crystal  space group  system  functional  remark  result
LaTi2CoPd  No. 107  -  PBEsol  -  formation energy -0.4 eV atom⁻¹
Ba3O  No. 67  -  r2SCAN  the crystal is unstable  energy liberated by reaction with solid Al 1.07 eV per Al atom
Zr3CuAl3Si2  P31m  Zn substituting for Al, 1 in 9  r2SCAN  -  substitution energy 0.4 eV
SrGeCl6  No. 225  -  rev-vdW-DF2  -  V/N 35 Å³/atom
TlPb2Cl6  No. 136  -  r2SCAN+rVV10  -  DOS at the Fermi level (SOC included) 0.25 per eV per atom
scheelite-type strontium chromate(VI)  -  -  r2SCAN  -  elastic shear modulus 32 GPa; elastic modulus (E) 85 GPa
ScNi4Rh  No. 216  -  r2SCAN with spin–orbit coupling  -  orbital contribution to the Sc magnetic moment with spins oriented along the a axis -0.004 Bohr magnetons; orbital contribution to the Ni magnetic moment with spins oriented along the a axis 0.038 Bohr magnetons; orbital contribution to the Rh magnetic moment with spins oriented along the a axis 0.066 Bohr magnetons
monoclinic zirconium(IV) oxide  -  silicon–strontium defect pair (Si_Zr–Sr_Zr)  HSE06  the host may rearrange around Si_Zr–Sr_Zr(0); a level of Si_Zr–Sr_Zr may be missing  (0/−2) charge transition level above the VBM 1.59 eV; (0/−2) charge transition level below the CBM 3.62 eV